DFT results

VCoGe in Pnma; SOGGA; density of states within about 0.4 eV of the Fermi energy: 0.909 states/eV per atom
GaAl5N5P in P3m1, (0001) in-plane biaxial strain of +3%, no out-of-plane cell relaxation; HSE12; density of states within about 0.4 eV of the Fermi energy: 0.016 states/eV per atom
Ta4CdC2As in Amm2; r2SCAN; density of states within about 0.4 eV of the Fermi energy: 0.321 states/eV per atom
Hf3WSi2C6 in P3m1; HSE06; density of states within about 0.4 eV of the Fermi energy: 0.250 states/eV per atom
Sn2V2SSe7 in P3m1; SOGGA; density of states within about 0.4 eV of the Fermi energy: 0.581 states/eV per atom; spin polarisation of the electronic states near the Fermi level: -1.86 %; largest on-site spin moment: 0.817 μ_B
NiGaSn2O6 in R3; optB86b-vdW+SOC; density of states within about 0.4 eV of the Fermi energy: 0.260 states/eV per atom; largest on-site spin moment: 1.323 μ_B; magnitude of the largest atomic orbital magnetic moment: 0.143 μ_B
Au7CuIn2Sb2 in C2/m, neutral Au_{In}, 24-atom supercell; PBEsol; density of states within about 0.4 eV of the Fermi energy: 0.403 states/eV per atom
FeCo2Ni in P3m1, Zn substituting for Co (site 2 of 6), 16.7% Zn; HSE06; density of states within about 0.4 eV of the Fermi energy: 0.344 states/eV per atom; spin polarisation of the electronic states near the Fermi level: -36.07 %; total spin magnetic moment of the cell: 21.74 μ_B; largest on-site spin moment: 3.321 μ_B
Ca2GdO3 in C2/m; PBEsol; density of states within about 0.4 eV of the Fermi energy: 0.341 states/eV per atom; largest on-site spin moment: 6.844 μ_B
Mg2LaPd in Cmcm, Al substituting for Mg, 1 in 12; r2SCAN; density of states within about 0.4 eV of the Fermi energy: 0.523 states/eV per atom
Ni3AuSn2 in P63/mmc, (0001) biaxial strain, ε = +1.5%; PBEsol; density of states within about 0.4 eV of the Fermi energy: 0.550 states/eV per atom; strain energy per atom: 6.315 meV/atom; direction-averaged in-plane stress σip (positive for tension): 4.054 GPa
silver indium selenide in R-3m; v2-sregTM; density of states within about 0.4 eV of the Fermi energy: 0.316 states/eV per atom
Ba3ScPb2O9 in P-3m1, neutral V_{Pb}, 30-atom supercell; LDA (remark: doubtful: the cell, or its vacuum, may be too small for this result); density of states within about 0.4 eV of the Fermi energy: 0.613 states/eV per atom
CaCu2Zn9 in P6/mmm, neutral V_{Cu}, 36-atom supercell; r2SCAN; density of states within about 0.4 eV of the Fermi energy: 0.259 states/eV per atom
Hf3RuCo2 in P-3m1; r2SCAN; density of states within about 0.4 eV of the Fermi energy: 0.425 states/eV per atom; spin polarisation of the electronic states near the Fermi level: 57.25 %; largest on-site spin moment: 1.407 μ_B
Co2ZrSi2 in I4/mmm, vanadium atom occupying a Zr lattice site, 1 out of 5; HSE12s (remark: doubtful: it relaxed to a cell whose proportions differ from the given one's by over 8%); density of states within about 0.4 eV of the Fermi energy: 0.324 states/eV per atom; spin polarisation of the electronic states near the Fermi level: -19.95 %; total spin magnetic moment of the cell: 18.22 μ_B; largest on-site spin moment: 2.429 μ_B
plutonium monoselenide in Fm-3m, Ta_{Pu}, 1 out of 16; vdW-DF2; density of states within about 0.4 eV of the Fermi energy: 2.586 states/eV per atom; spin polarisation of the electronic states near the Fermi level: 87.22 %; total spin magnetic moment of the cell: 84.77 μ_B; largest on-site spin moment: 5.476 μ_B
La8RuIrPt2 in P2/m, neutral V_{Pt}, 24-atom supercell; PBEsol; density of states within about 0.4 eV of the Fermi energy: 1.154 states/eV per atom
Zn3BN3 in P4/mmm; r2SCAN; density of states within about 0.4 eV of the Fermi energy: 0.046 states/eV per atom
MnFe2ZnN in P4/mmm; LDA; density of states within about 0.4 eV of the Fermi energy: 1.108 states/eV per atom; spin polarisation of the electronic states near the Fermi level: -15.26 %; largest on-site spin moment: 2.337 μ_B
W2Mo2CrN5 in P3m1, at a pressure of 10 GPa; PBEsol; density of states within about 0.4 eV of the Fermi energy: 0.601 states/eV per atom
ZrAgZn2 in Fm-3m, Mg_{Zn}, 1 out of 16; r2SCAN; density of states within about 0.4 eV of the Fermi energy: 0.397 states/eV per atom
CaAgF4 in I4/mcm; PBEsol; density of states within about 0.4 eV of the Fermi energy: 0.437 states/eV per atom; Hill shear modulus: 29.29 GPa; aggregate Young's modulus Y (VRH): 78.02 GPa; single-crystal elastic constant C11: 110.7 GPa; single-crystal elastic constant C12: 54.67 GPa; single-crystal elastic constant C13: 57.37 GPa
Cr2FeGa in Immm; r2SCAN; density of states within about 0.4 eV of the Fermi energy: 0.784 states/eV per atom